We ran r2SCAN meta-GGA on Ca2HfZrSb4 (space group P2/m) and found that its length of lattice vector a is 7.311 Å, its b lattice parameter is 4.216 Å, its cell length c is 7.698 Å, its volumetric mass density is 6.174 g/cm^3, its average nearest-neighbor distance ⟨d_NN⟩ is 2.990 Å and its interaxial angle β in the conventional cell is 108.4 °. We ran r2SCAN meta-GGA on AgMnSe2 (space group R3m) and found that its shear modulus G is 12.1 GPa, its Young modulus is 34.0 GPa, its transverse contraction ratio is 0.41, its volumetric mass density is 6.10 g/cm^3, its incompressibility K is 60.6 GPa and its Ranganathan–Ostoja-Starzewski anisotropy index is 6.4. When IrMn2S6 (space group P-1) is calculated with r2SCAN+rVV10, the formation energy is -0.65 eV atom⁻¹. We ran r2SCAN+rVV10 on C5H7N3O2 (space group P-1) and found that its formation energy is -0.23 eV atom⁻¹.